- cubic Cu7Mg (space group Fm-3m, #225): r²SCAN states at the Fermi level 0.31 per eV per atom
- tetragonal Sn2PdSc (space group I4/mmm, #139): r²SCAN states at the Fermi level 0.51 per eV per atom
- monoclinic IrLa2Ge2 (space group C2/m, #12): r²SCAN states at the Fermi level 0.65 per eV per atom
- tetragonal Os2ErSi2 (space group I4/mmm, #139): r²SCAN states at the Fermi level 0.52 per eV per atom
- orthorhombic GaZnFe14 (space group Cmmm, #65): r²SCAN states at the Fermi level 0.49 per eV per atom
- tetragonal InZn2Rh4Hf (space group P4/mmm, #123): r²SCAN states at the Fermi level 0.18 per eV per atom
- rhombohedral Al3Pd4Ca (space group R-3m, #166): r²SCAN states at the Fermi level 0.37 per eV per atom
- rhombohedral Ce3CaRb3S8 (space group R-3m, #166): r2SCAN+rVV10 states at the Fermi level 0.93 per eV per atom
- Hf2NbRh (space group P4/mmm): r²SCAN states at the Fermi level 1.01 per eV per atom
- tetragonal AlIr2Co2Mn2Si (space group P-4m2, #115): r²SCAN states at the Fermi level 0.33 per eV per atom
- tetragonal LaOTeS2 (space group P4/nmm, #129): r²SCAN states at the Fermi level 0.15 per eV per atom
- orthorhombic dichromium phosphide (Cr2P) (space group Pnma, #62): r²SCAN states at the Fermi level 0.65 per eV per atom